## Zn$_3$MoN$_4$ (zinc molybdenum nitride) [No. 31]
HSE06 results
formation energy: -0.23 eV/atom

## Na3VO3S [R3c], holes
HSE06 with spin–orbit coupling results
remark: The holes are so heavy that they may hop rather than move in bands, which the calculation assumes
Seebeck coefficient at 300 K (doping 1e+18 per cm³): 769 μV/K
Seebeck coefficient at 300 K (doping 1e+19 per cm³): 571 μV/K
Seebeck coefficient at 300 K (doping 1e+20 per cm³): 374 μV/K
Seebeck coefficient at 300 K (doping 1e+21 per cm³): 185 μV/K

## AgNO$_3$ [No. 161], Sr replacing Ag, in equilibrium with the competing phases the host would decompose into
r²SCAN with HSE06 band edges results
formation energy with Fermi level at valence band top (charge +1): -0.38 eV
formation energy with Fermi level at valence band top (charge -1): 5.58 eV

## Ir2B3 [C2/m]
r²SCAN results
elastic constant (C11): 407 GPa
elastic constant (C12): 154 GPa
elastic constant (C13): 174 GPa
elastic constant (C22): 343 GPa
elastic constant (C23): 223 GPa
elastic constant (C33): 334 GPa

## CsNpS$_2$O$_8$ [No. 14]
r²SCAN+U results
nearest neighbours (S–O): 1.47 Å
nearest neighbours (Np–O): 2.47 Å
nearest neighbours (Cs–O): 3.13 Å

## Cr$_2$NiRh$_5$ intermetallic [No. 139]
r²SCAN results
width of hyperbolic range: 0.00 eV
mean interband ε2 from 800 to 2500 nm: 52

## IrSrTeO$_6$ [No. 149]
r²SCAN results
mean Bader charge (Sr): 1.72 e
mean Bader charge (Ir): 1.82 e
mean Bader charge (Te): 3.29 e
mean Bader charge (O): -1.14 e

## CaYCuSeS2 [Cmcm]
r²SCAN results
remark: elastically unstable
elastic constant (C11): 146 GPa
elastic constant (C12): 35.5 GPa
elastic constant (C13): 19.7 GPa
elastic constant (C22): 84.1 GPa
elastic constant (C23): 29.1 GPa
elastic constant (C33): 100 GPa

## C$_{15}$H$_{12}$BrNO [No. 4]
r²SCAN+rVV10 shifted to the HSE06 gap results
refractive index at long wavelengths: 2.00
electronic permittivity: 4.01
refractive index at 589 nm: 2.26
birefringence at long wavelengths: 0.462
birefringence at 589 nm: 0.811
onset of direct absorption at 1 per μm: 2.62 eV

## NpB4 [P4/mbm]
r²SCAN results
calculated band gap: 0.00 eV

## amorphous tantalum silicon lanthanum hafnium oxide (Si/(Ta+Si+La+Hf) = 0.29, La/(Ta+Si+La+Hf) = 0.15, Hf/(Ta+Si+La+Hf) = 0.05)
r²SCAN with HSE06's shift results
remark: a learned potential made the glass
calculated Tauc gap: 4.979 eV
refractive index at 633 nm: 1.901

## KAgHgS$_2$ (potassium silver mercury sulfide) [No. 12], (010) plane strained biaxially by -3%
GW (G0W0 from HSE06) results
calculated smallest direct gap: 1.524 eV

## Sr$_6$Bi$_2$Ga$_{12}$O$_{27}$ (strontium bismuth gallium oxide) [No. 146]
r²SCAN results
nearest neighbours (Ga–O): 1.82 Å
nearest neighbours (Bi–O): 2.17 Å
nearest neighbours (Sr–O): 2.47 Å

## WRu$_2$Pt$_4$ intermetallic [No. 12]
r²SCAN results
volume: 14.8 Å³/atom

## YCo$_2$B$_2$ (yttrium cobalt boride) [No. 139]
r²SCAN results
interband ε2 (3 eV): 8.8
interband ε2 (5 eV): 7.8

## KMnSb (potassium manganese antimonide) [No. 129]
r²SCAN+rVV10 and HSE06 results
electronic permittivity: 7.14
ionic permittivity: 2.84
refractive index: 2.67
birefringence: 0.468
reflectance below the gap: 0.207
electronic polarisability: 13.9 Å³ per formula unit

## rhombohedral AgScO$_2$(01-12) covered by cubic rhodium silicide (100)
r²SCAN+rVV10 results
remark: this method failed a lab check: work of separation
work of separation: 1.61 J/m²

## MnB$_2$F$_8$ [No. 12]
HSE06 results
calculated band gap: 7.27 eV

## cubic carbon(100) covered by tetragonal platinum manganese (001)
r²SCAN+rVV10 results
shortest distance across: 1.95 Å

## zinc-blende BeSe
HSE06+D3 results
calculated band gap: 3.38 eV
experiment: band gap = 4.0 eV

## NaBaBi intermetallic [No. 189]
r²SCAN and r²SCAN+rVV10 results
largest Pockels coefficient: 3.41 pm/V
largest n3r: 98.8 pm/V
largest n3r over the permittivity along the field: 5.90 pm/V

## orthorhombic Y$_3$Ge$_5$, (010)-oriented surface, top layer Ge, then Y
r²SCAN results
tensile surface stress averaged over directions: 0.8 N/m

## amorphous Y$_{0.9}$Ba$_{0.1}$O$_{0.88}$N$_{0.38}$ on top of 4H-SiC
r²SCAN with hybrid band edges results
remark: a learned potential made the glass
hole barrier: 0.25 eV

## CaCuAlSi$_2$ (calcium copper aluminum silicide) [No. 119]
r²SCAN results
field gradient Vzz (Ca): 0.63 ×10²¹ V/m²
field gradient's asymmetry (Ca): 0.00
quadrupole coupling size (Ca): 0.622 MHz
highest NQR line (Ca): 0.133 MHz
field gradient Vzz (Cu): -1.70 ×10²¹ V/m²
field gradient's asymmetry (Cu): 0.00